Calculated properties

Task: estimate the DFT-LDA result for Ti2Ga (001) (space group Cmcm, No. 63) (4.5 Å slab) (remark: doubtful: it includes the strain energy of another functional's geometry).
Answer: surface energy 2.10 J/m²

Task: estimate the r²SCAN result for braggite PdPt3S4 (121).
Answer: surface energy 0.99 J/m²

In the lab, GaP (zinc-blende, F-43m) shows a surface energy of 1.9 J/m² ((110) face).
Task: estimate the r²SCAN result for the (11-20) surface of wurtzite GaP (space group P63mc).
Answer: surface energy 0.80 J/m²

Task: estimate the r²SCAN result for BaAlGeF (102) (space group P4/nmm, No. 129).
Answer: surface energy 0.55 J/m²

Task: estimate the GGA-PBEsol result for Hg2SSe (110) (space group I-42d, No. 122) (6.4 Å slab).
Answer: surface energy 0.25 J/m²

Task: estimate the r²SCAN result for ScGaAl2O6 (112) (space group Pna2_1, No. 33).
Answer: surface energy 1.48 J/m²

Q: What does r²SCAN give for the (010) surface of LaSn2 (space group Cmmm) (ending in Sn over La)?
A: The surface energy is 0.71 J/m².

Task: estimate the r²SCAN result for VRe4B3 (101) (space group I4/mcm, No. 140).
Answer: surface energy 2.90 J/m²